{"compound": "CdSSe (31.25% Se)–ZnSTe (68.75% Te) heterointerface, coherently strained to (001)-oriented InP", "method": "HSE06 with spin–orbit coupling", "conduction band offset of ZnS0.3125Te0.6875 with respect to CdS0.6875Se0.3125 [eV]": 0.949, "valence band offset of CdS0.6875Se0.3125 with respect to ZnS0.3125Te0.6875 [eV]": -0.983, "calculated band gap of CdS0.6875Se0.3125 [eV]": 1.79, "calculated band gap of ZnS0.3125Te0.6875 [eV]": 1.75}
{"compound": "SiSn (6.25% Sn)–SiGe (59.375% Ge) heterointerface, coherently strained to (001)-oriented Si0.5Ge0.5", "method": "HSE06 with spin–orbit coupling", "conduction band offset of Si0.40625Ge0.59375 with respect to Si0.9375Sn0.0625 [eV]": 0.387, "valence band offset of Si0.9375Sn0.0625 with respect to Si0.40625Ge0.59375 [eV]": -0.291, "calculated band gap of Si0.9375Sn0.0625 [eV]": 0.859, "calculated band gap of Si0.40625Ge0.59375 [eV]": 0.955}
{"compound": "In0.625Al0.375As0.875Sb0.125–Al0.5Ga0.5As0.5Sb0.5 heterointerface, coherently strained to (001)-oriented InAs", "method": "HSE06 with spin–orbit coupling", "conduction band offset of Al0.5Ga0.5As0.5Sb0.5 with respect to In0.625Al0.375As0.875Sb0.125 [eV]": 0.583, "valence band offset of In0.625Al0.375As0.875Sb0.125 with respect to Al0.5Ga0.5As0.5Sb0.5 [eV]": -0.220, "calculated band gap of In0.625Al0.375As0.875Sb0.125 [eV]": 0.715, "calculated band gap of Al0.5Ga0.5As0.5Sb0.5 [eV]": 1.079}
{"compound": "Hg0.125Zn0.75Mg0.125S–MgSSe (75% Se) heterointerface, coherently strained to (001)-oriented GaAs", "method": "HSE06 with spin–orbit coupling", "conduction band offset of MgS0.25Se0.75 with respect to Hg0.125Zn0.75Mg0.125S [eV]": 0.632, "calculated band gap of Hg0.125Zn0.75Mg0.125S [eV]": 2.611, "calculated band gap of MgS0.25Se0.75 [eV]": 3.572}
{"compound": "Ge–SiGe (37.5% Ge) heterointerface, coherently strained to (001)-oriented Si0.375Ge0.625", "method": "HSE06 with spin–orbit coupling", "conduction band offset of Si0.625Ge0.375 with respect to Ge [eV]": -0.387, "valence band offset of Ge with respect to Si0.625Ge0.375 [eV]": 0.542, "calculated band gap of Ge [eV]": 0.695, "calculated band gap of Si0.625Ge0.375 [eV]": 0.849}
{"compound": "Al0.0625Ga0.9375As0.1875Sb0.8125/InAs on GaSb(001)", "method": "HSE06 with spin–orbit coupling", "conduction band offset of InAs with respect to Al0.0625Ga0.9375As0.1875Sb0.8125 [eV]": -0.694, "valence band offset of Al0.0625Ga0.9375As0.1875Sb0.8125 with respect to InAs [eV]": 0.502, "calculated band gap of Al0.0625Ga0.9375As0.1875Sb0.8125 [eV]": 0.454, "calculated band gap of InAs [eV]": 0.263}